Simulation summary

PBEsol + spin-orbit coupling gives SrPtIn6 in P4/mmm a r.m.s. band velocity at the Fermi level of 0.83 ×10⁶ m/s, an electron–phonon coupling-weighted log-average phonon energy ħω_log of 7.8 meV, a ħω̄_2 of 11 meV, an electron-phonon coupling constant λ times mean square phonon energy of 46 meV², a phonon energy ħω where cumulative λ(ω) reaches λ/2 of 8.1 meV and an energy of the highest-frequency phonon mode of 24 meV.

r²SCAN predicts that YMg2 Laves phase has a r.m.s. band velocity at the Fermi level of 0.35 ×10⁶ m/s, an electron–phonon coupling-weighted log-average phonon energy ħω_log of 13 meV, a ħω̄_2 of 17 meV, an electron-phonon coupling constant λ times mean square phonon energy of 99 meV², a phonon energy ħω where cumulative λ(ω) reaches λ/2 of 12 meV and an energy of the highest-frequency phonon mode of 40 meV.

r²SCAN gives V2CP MAX phase a r.m.s. band velocity at the Fermi level of 0.43 ×10⁶ m/s, an electron–phonon coupling-weighted log-average phonon energy ħω_log of 36 meV, a ħω̄_2 of 43 meV, an electron-phonon coupling constant λ times mean square phonon energy of 660 meV², a phonon energy ħω where cumulative λ(ω) reaches λ/2 of 34 meV and an energy of the highest-frequency phonon mode of 82 meV.